{"formula": "tetragonal ordered InAs₀.₅P₀.₅", "sg": "No. 122", "case": "holes", "xc": "HSE06 with spin–orbit coupling", "highest power factor over relaxation time (300 K) [×10¹⁰ W/(m K² s)]": 9.7, "highest power factor over relaxation time (600 K) [×10¹⁰ W/(m K² s)]": 33, "highest power factor over relaxation time (900 K) [×10¹⁰ W/(m K² s)]": 64}
{"formula": "Ag2BeSnTe4", "sg": "I-42m", "case": "holes", "xc": "r2SCAN with spin–orbit coupling", "remark": "The undoped crystal's own electrons and holes change the coefficient by 10 μV/K or more up to 10²⁰ per cm³ at 300 K, up to 10²⁰ at 600 K and up to 10²¹ at 900 K, and the second set's often at heavier doping and lower temperature too. Those values, of which some even have their sign reversed, hang on the overlap, and on giving electrons and holes the same relaxation time. r2SCAN can close a real gap", "highest power factor over relaxation time (300 K) [×10¹⁰ W/(m K² s)]": 8.8, "highest power factor over relaxation time (600 K) [×10¹⁰ W/(m K² s)]": 26, "highest power factor over relaxation time (900 K) [×10¹⁰ W/(m K² s)]": 41}
{"formula": "BeCdSi2As4", "sg": "I-4", "case": "holes", "xc": "HSE06 with spin–orbit coupling", "highest power factor over relaxation time (with a coefficient of at least 100 microvolt per K, 300 K) [×10¹⁰ W/(m K² s)]": 7.8, "highest power factor over relaxation time (with a coefficient of at least 100 microvolt per K, 600 K) [×10¹⁰ W/(m K² s)]": 40}
{"formula": "orthorhombic Sb₂SeS₂", "sg": "No. 62", "case": "holes", "xc": "r2SCAN with spin–orbit coupling", "remark": "The undoped crystal's own electrons and holes change the coefficient by 10 μV/K or more up to 10¹⁸ per cm³ at 600 K and up to 10¹⁹ at 900 K, and the second set's often at heavier doping and lower temperature too. Those values, of which some even have their sign reversed, hang on the gap, and on giving electrons and holes the same relaxation time. r2SCAN usually makes a gap too narrow. HSE06 gives these bands a gap of 0.73 eV", "highest power factor over relaxation time (300 K) [×10¹⁰ W/(m K² s)]": 11, "highest power factor over relaxation time (600 K) [×10¹⁰ W/(m K² s)]": 30, "highest power factor over relaxation time (900 K) [×10¹⁰ W/(m K² s)]": 50}
{"formula": "orthorhombic AgNb₃O₈", "sg": "No. 72", "case": "electrons", "xc": "HSE06 with spin–orbit coupling", "highest power factor over relaxation time (300 K) [×10¹⁰ W/(m K² s)]": 8.6, "highest power factor over relaxation time (600 K) [×10¹⁰ W/(m K² s)]": 18, "highest power factor over relaxation time (900 K) [×10¹⁰ W/(m K² s)]": 25}
{"formula": "orthorhombic Cu₃NbSe₂S₂", "sg": "No. 35", "case": "holes", "xc": "HSE06 with spin–orbit coupling", "highest power factor over relaxation time (with a coefficient of at least 100 microvolt per K, 300 K) [×10¹⁰ W/(m K² s)]": 11}
{"formula": "rhombohedral Tb(HCO₂)₃", "sg": "No. 160", "case": "electrons", "xc": "r2SCAN with spin–orbit coupling", "highest power factor over relaxation time (300 K) [×10¹⁰ W/(m K² s)]": 9.2, "highest power factor over relaxation time (600 K) [×10¹⁰ W/(m K² s)]": 25, "highest power factor over relaxation time (900 K) [×10¹⁰ W/(m K² s)]": 41}
{"formula": "trigonal In₂SeS₂", "sg": "No. 164", "case": "holes", "xc": "r2SCAN with spin–orbit coupling", "remark": "The undoped crystal's own electrons and holes change the coefficient by 10 μV/K or more up to 10¹⁸ per cm³ at 600 K and up to 10²⁰ at 900 K, and the second set's often at heavier doping and lower temperature too. Those values, of which some even have their sign reversed, hang on the gap, and on giving electrons and holes the same relaxation time. r2SCAN usually makes a gap too narrow. HSE06 gives these bands a gap of 1.02 eV", "highest power factor over relaxation time (300 K) [×10¹⁰ W/(m K² s)]": 33, "highest power factor over relaxation time (600 K) [×10¹⁰ W/(m K² s)]": 74, "highest power factor over relaxation time (900 K) [×10¹⁰ W/(m K² s)]": 110}